Simulation summary

Compound & Space group & Theory & Result \\
\hline
Ca₂CdSnCl₈ & P4mm, no. 99 & optB88-vdW & volume of the unit cell 336.5 Å³; number of formula units Z 1 \\
Mo20FeSi42 & P2 & r2SCAN meta-GGA & volume of the conventional unit cell (Z = 1) 835.4 Å³; volume per atom 13.26 Å³ \\
CsCl-type TiRu & - & HSE06 hybrid DFT & unit cell volume 28.53 Å³; number of formula units Z 1 \\
Ti2V2GeSi & P4mm & DFT (PBE) & conventional cell volume 89.14 Å³; number of formula units Z 1 \\
Mn2Fe5 & P-1 & PET-OMat-S (machine-learned potential) & volume of the unit cell 157.0 Å³; number of atoms in the cell 14 \\
RbAgSe & P4/nmm & r2SCANh & cell volume V (6 atoms) 169.2 Å³ \\
Sc₂(SeO₃)₂(SeO₄) & P2₁/c, no. 14 & r2SCANh & unit-cell volume (60 atoms) 879.0 Å³; volume per atom 14.65 Å³ \\
YLuCl₆ & P6̄, no. 174 & DFT (PBEsol) & unit cell volume 182.6 Å³; number of formula units Z 1; volume per atom 22.82 Å³ \\
ThCu₄Al₈ & I4/mmm, no. 139 & r2SCAN meta-GGA & conventional cell volume 401.2 Å³; number of formula units Z 2 \\
ZnMnF₄ & C2/c, no. 15 & r2SCAN+U & unit-cell volume 278.4 Å³; number of atoms in the cell 24; volume per atom 11.60 Å³ \\
Mn₂TaAl & Fm3̄m, no. 225 & r2SCAN meta-GGA & unit cell volume (16 atoms) 232.0 Å³; volume per atom 14.50 Å³ \\
Fe2Au3C & P4332 & DFT (PBE) & volume of the unit cell 345.8 Å³; number of formula units Z 4 \\
Sn₂SeS & C2/m, no. 12 & HSE06 hybrid DFT & unit cell volume 413.7 Å³; number of formula units Z 4 \\
SrNbSbS6 & P312 & DFT (PBEsol) & unit-cell volume 223.0 Å³; number of atoms in the cell 9 \\
LaScPt₂ & P4/mmm, no. 123 & PET-MAD-S 1.6 (machine-learned potential) & volume of the unit cell 82.60 Å³; number of formula units Z 1; volume per atom 20.65 Å³ \\
SrLiSb & P6₃/mmc, no. 194 & DFT-LDA & unit-cell volume 156.6 Å³; number of atoms in the cell 6 \\
W2CuPd3 & Pmm2 & HSE06 hybrid DFT & unit-cell volume (Z = 1) 86.13 Å³ \\
SrLaYAg & P4mm, no. 99 & PET-OMat-S (machine-learned potential) & cell volume V (Z = 1) 134.6 Å³ \\
molybdenum phosphide & I4₁md, no. 109 & DFT (PBEsol) & volume of the conventional unit cell (Z = 4) 113.3 Å³ \\
rock-salt CsCl & Fm-3m & SevenNet-0 (machine-learned potential) & unit cell volume 342.2 Å³; number of atoms in the cell 8 \\
NaLaHf₂O₆ & Imm2, no. 44 & SevenNet-0 (machine-learned potential) & unit cell volume 269.1 Å³; number of atoms in the cell 20; volume per atom 13.45 Å³ \\
In₂Ga₂AlAs₂P₃ & Cm, no. 8 & r2SCAN meta-GGA & unit cell volume 466.6 Å³; number of formula units Z 2 \\
Ge₂Sn₂Se₃Te & Amm2, no. 38 & rVV10 & unit cell volume 443.0 Å³; number of atoms in the cell 16 \\
FeAl₂SiN₄ & Pmn2₁, no. 31 & r2SCAN meta-GGA & unit cell volume 167.0 Å³; number of formula units Z 2 \\